Computed values

β-Si₃N₄, migration of the Au interstitial, 1- charge state | r2SCAN (remark: this method missed its lab check) | activation energy for migration along [0 0 1]: 0.20 eV
corundum Al₂O₃, migration of the N interstitial, 3+ charge state | HSE06 (remark: r2SCAN's barrier changed by +0.36 eV from the smaller supercell to the larger, so it may not be converged in the cell's size) | 3D migration barrier: 3.31 eV
polar orthorhombic HfO₂, migration of the Br interstitial, 1- charge state | r2SCAN (remark: In r2SCAN a form with the displaced host atom further from the guest, or the host further rearranged, lies up to 0.3 eV below the lowest compact form; this method missed its lab check) | activation energy for migration along [0 0 1]: 1.09 eV
β-Ga₂O₃, migration of the Co interstitial, 1+ charge state, unpaired electrons: 2 | RPA+ on r2SCAN's orbitals (remark: this method missed its lab check) | activation energy for migration along [0 1 0]: 0.09 eV
BAs, Ge migration by the vacancy mechanism, zinc-blende, on B's site, paired with a vacancy of B, charge -2 | RPA+ on HSE06's orbitals (remark: HSE06's own value at that k-point differs by 0.41 eV from that with the cell's usual sampling, so the defect's levels disperse or its state differs; this method missed its lab check) | 3D migration barrier: 3.81 eV
α-quartz GeO₂, migration of the Ga interstitial, 1+ charge state | HSE06 (remark: The lowest form's or the saddle's largest moves, in the smaller cell and then in HSE06, add up to over 0.8 Å, so HSE06's value is less sure) | migration barrier E_m in the [0 0 1] direction: 1.04 eV
rock-salt TiN, diffusion of the P_N-V_N complex | r2SCAN | 3D migration barrier: 3.61 eV | energy of the highest-lying transition state in which the impurity atom moves: 3.47 eV
zinc-blende GaSb, migration of the Si interstitial, neutral charge state | RPA+ on HSE06's orbitals | 3D migration barrier: 0.44 eV
bixbyite In₂O₃, diffusion of the Ga_In-V_In complex, 3- charge state | HSE06 (remark: this method missed its lab check) | 3D migration barrier: 1.91 eV
zinc-blende GaP, migration of the N interstitial, neutral charge state, unpaired electrons: 1 | r2SCAN | 3D migration barrier: 1.42 eV
ZnTe (space group F-43m), Se migration by the vacancy mechanism, zinc-blende, on Te's site, paired with a vacancy of Te, charge +2 | HSE06 | 3D migration barrier: 1.71 eV | energy of the highest-lying transition state in which the impurity atom moves: 1.71 eV
α-quartz SiO₂, migration of the Li interstitial, 1+ charge state | HSE06 | migration barrier E_m in the [0 0 1] direction: 0.15 eV
tetragonal SrTiO₃, diffusion of the N_O-V_O complex, 1+ charge state | RPA+ on HSE06's orbitals (remark: The test that the top is a first-order saddle didn't settle; this method missed its lab check) | 3D migration barrier: 1.48 eV
bixbyite Y₂O₃, diffusion of the Al_Y-V_Y complex, 3- charge state | CCSD(T) embedded in RPA+ (remark: this method missed its lab check) | 3D migration barrier: 2.28 eV
α-GeTe (space group R3m), Ge migration by the vacancy mechanism, charge: 2, path: the easiest | r2SCAN+rVV10 on a learned potential's paths | migration energy ΔE_m: 1.37 eV
rutile SnO₂, migration of the Cl interstitial, 1- charge state | HSE06 | migration barrier E_m in the [0 0 1] direction: 0.16 eV
fcc Cu, diffusion of the Ta_Cu-V_Cu complex | r2SCAN | 3D migration barrier: 0.76 eV | energy of the highest-lying transition state in which the impurity atom moves: 0.76 eV | Arrhenius activation energy for diffusion: 1.89 eV | E_f^vac: 1.18 eV | E_b (solute–vacancy, positive = attractive): 0.05 eV
diamond-cubic C, migration of the O interstitial, neutral charge state | RPA+ on HSE06's orbitals (remark: HSE06's own value at that k-point differs by 0.53 eV from that with the cell's usual sampling, so the defect's levels disperse or its state differs) | 3D migration barrier: 3.22 eV
zinc-blende AlAs, migration of the Mn interstitial, 2+ charge state, unpaired electrons: 5 | RPA+ on HSE06's orbitals | 3D migration barrier: 0.95 eV
zinc-blende GaAs, migration of the W interstitial, neutral charge state | HSE06 (remark: At the highest saddle the closed shell isn't the lowest electronic state; If the spin changes on the way, to 2 unpaired electrons, the barrier in r2SCAN in the smaller cell could be as low as 1.54 eV) | 3D migration barrier: 2.01 eV
HfSiO4, Ar migration by the interstitial mechanism, zircon-type, charge 0 | HSE06 (remark: this method missed its lab check) | activation energy for migration along [0 0 1]: 0.02 eV
Hf₄TiC₅ (space group I4/m), migration of the C vacancy, path: the easiest | r2SCAN on a learned potential's paths | migration energy ΔE_m: 4.07 eV
diamond-cubic Si, migration of the Fe interstitial, 1+ charge state, unpaired electrons: 3 | HSE06 (remark: The lowest form's or the saddle's largest moves, in the smaller cell and then in HSE06, add up to over 0.8 Å, so HSE06's value is less sure) | 3D migration barrier: 0.62 eV
tetragonal SnO, migration of the Mg interstitial, 2+ charge state | r2SCAN (remark: r2SCAN's barrier changed by +0.50 eV from the smaller supercell to the larger, so it may not be converged in the cell's size) | 3D migration barrier: 1.26 eV